First-principles data

Calculations on Rb₅LiS₆ (Amm2) with DFT (PBE) yield a cell volume V (Z = 2) of 837.8 Å³. Calculations on full-Heusler Mn₂VAl with r²SCAN+rVV10 yield a cell volume V of 219.5 Å³, a number of atoms in the cell of 16 and a volume per atom of 13.72 Å³.